Zn3BeS4 in P-43m / r²SCAN+rVV10 / bulk elastic modulus: 85 GPa
TiAgB in R3m / r2SCAN / bulk elastic modulus: 139 GPa
Ta3Co7RuAl in P3m1 / PET-OMat-S (machine-learned potential) / bulk elastic modulus: 219 GPa
LuAsS2 in Cm / PET-MAD-S 1.6+D3(BJ) (machine-learned potential) / bulk elastic modulus: 37 GPa
Ga4Sn2TeS in I-4 / PBEsol / bulk elastic modulus: 47 GPa
CaZrP2O8 in P-3m1 / SevenNet-0 (machine-learned potential) / bulk elastic modulus: 67 GPa
RbGaSbH in P3m1 / PET-OMAD-S (machine-learned potential) / bulk elastic modulus: 27 GPa
CdSc2S4 thiospinel / r2SCAN / bulk elastic modulus: 77 GPa
HfNi5B2 in Immm / r2SCAN / bulk elastic modulus: 245 GPa
Sr5Al in P4/mmm / r2SCAN / bulk elastic modulus: 16 GPa
YAlO3 in Pmc21 / PBEsol / bulk elastic modulus: 139 GPa [expt.: YAlO3 (GdFeO3-type perovskite, Pnma): bulk modulus 192 GPa (isothermal, from high-pressure compression)]
Sc3AlC4 in Immm / r2SCAN / bulk elastic modulus: 172 GPa